{"compound": "CuZn2AlTe4", "space_group": "I-4", "system": "temperature: 300", "method": "Boltzmann equation in r2SCAN+rVV10", "mean lattice thermal conductivity in r2SCAN with dispersion forces at 300 K [W/(m K)]": 12.6, "lattice thermal conductivity in its worst direction at 300 K by the Boltzmann equation in r2SCAN [W/(m K)]": 12.09, "ratio of the best direction's lattice thermal conductivity to the worst's at 300 K by the Boltzmann equation in r2SCAN": 1.06, "mean width of the phonons, as a share of their frequency, at 300 K by the Boltzmann equation in r2SCAN [%]": 0.92, "share of the lattice thermal conductivity that is tunnelling between modes at 300 K by the Boltzmann equation in r2SCAN [%]": 0.73}
{"compound": "CuZnGe3P5", "space_group": "#1", "system": "temperature: 300", "method": "Boltzmann equation in r2SCAN+rVV10", "mean lattice thermal conductivity in r2SCAN with dispersion forces at 300 K [W/(m K)]": 35.6, "lattice thermal conductivity in its worst direction at 300 K by the Boltzmann equation in r2SCAN [W/(m K)]": 34.34, "ratio of the best direction's lattice thermal conductivity to the worst's at 300 K by the Boltzmann equation in r2SCAN": 1.07, "mean width of the phonons, as a share of their frequency, at 300 K by the Boltzmann equation in r2SCAN [%]": 0.62, "share of the lattice thermal conductivity that is tunnelling between modes at 300 K by the Boltzmann equation in r2SCAN [%]": 0.38}
{"compound": "Ru2ZrGe", "space_group": "Fm-3m", "system": "temperature: 300", "method": "Boltzmann equation in r2SCAN+rVV10", "mean lattice thermal conductivity in r2SCAN with dispersion forces at 300 K [W/(m K)]": 19.6, "lattice thermal conductivity in its worst direction at 300 K by the Boltzmann equation in r2SCAN [W/(m K)]": 19.62, "ratio of the best direction's lattice thermal conductivity to the worst's at 300 K by the Boltzmann equation in r2SCAN": 1.00, "mean width of the phonons, as a share of their frequency, at 300 K by the Boltzmann equation in r2SCAN [%]": 0.35, "share of the lattice thermal conductivity that is tunnelling between modes at 300 K by the Boltzmann equation in r2SCAN [%]": 0.85}
{"compound": "PbInSeI", "space_group": "#160", "system": "temperature: 300", "method": "Boltzmann equation in r2SCAN+rVV10", "mean lattice thermal conductivity in r2SCAN with dispersion forces at 300 K [W/(m K)]": 0.61, "lattice thermal conductivity in its worst direction at 300 K by the Boltzmann equation in r2SCAN [W/(m K)]": 0.57, "ratio of the best direction's lattice thermal conductivity to the worst's at 300 K by the Boltzmann equation in r2SCAN": 1.09, "mean width of the phonons, as a share of their frequency, at 300 K by the Boltzmann equation in r2SCAN [%]": 7.00, "share of the lattice thermal conductivity that is tunnelling between modes at 300 K by the Boltzmann equation in r2SCAN [%]": 16.00}